Computed values

## Sr2CuAsN (space group P21/m)
DFT (r2SCAN) results
shear modulus: 32.1 GPa
modulus of elasticity in tension: 81.8 GPa
Poisson's ratio: 0.27
ρ: 4.96 g/cc
inverse volume compressibility: 59.6 GPa
AU: 0.12

## Ca2ZrTiSi2O10 (space group P-1), Zr-site Mn (Mn_Zr)
r2SCAN with HSE06 band edges results
remark: further charges may be stable
PL band width W(300 K) for hole capture by the -1 state: 0.73 eV

## Cr3C(010)/TaRu(101) interface
r2SCAN+rVV10 results
W_sep: 5.46 J/m²
shortest nearest-neighbor distance across the interface: 2.31 angstrom
interfacial contact potential: -0.290 eV

## CuIn5 (space group I4/mcm)
DFT (r2SCAN) results
reflectivity at 450 nm: 86 %
reflectivity at 550 nm: 86 %
reflectivity at 633 nm: 86 %
reflectivity at 650 nm: 86 %